Simulation summary

| compound | symmetry | experiment | method | result |
|---|---|---|---|---|
| MnTa2O6 | P2/c, no. 13 | MnTa2O6 (tantalite, Pbcn): density 8.1 g/cm³ | r2SCAN+U | distance to the convex hull 22 meV atom⁻¹; ρ 8.06 g cm⁻³; formation enthalpy with spin-orbit coupling -2.976 eV/atom |
| Ca3TeSe2 | Immm | - | r2SCAN+rVV10 | distance to the convex hull 25 meV atom⁻¹; E_coh 4.60 eV/atom; ρ 4.03 g cm⁻³; formation enthalpy with spin-orbit coupling -2.171 eV/atom |